DFT results

Crystal  System  Theory  Remark  Result
β-barium hydroxide  electron carriers  HSE06 + spin-orbit coupling  -  thermopower at 900 K for a doping level of 1e+18 cm⁻³ -526 uV/K; thermopower at 900 K for a doping level of 1e+19 cm⁻³ -330 uV/K; thermopower at 900 K for a doping level of 1e+20 cm⁻³ -149 uV/K
orthorhombic barium disilicide  hole-type charge carriers  r²SCAN + spin-orbit coupling  The undoped crystal's own electrons and holes change the coefficient by 10 μV/K or more up to 10¹⁸ per cm³ at 900 K, and the second set's often at heavier doping and lower temperature too. Those values hang on the gap, and on giving electrons and holes the same relaxation time. r2SCAN usually makes a gap too narrow. HSE06 gives these bands a gap of 1.28 eV  thermopower at 900 K for a doping level of 1e+18 cm⁻³ 431 uV/K; thermopower at 900 K for a doping level of 1e+19 cm⁻³ 478 uV/K; thermopower at 900 K for a doping level of 1e+20 cm⁻³ 289 uV/K; thermopower at 900 K for a doping level of 1e+21 cm⁻³ 115 uV/K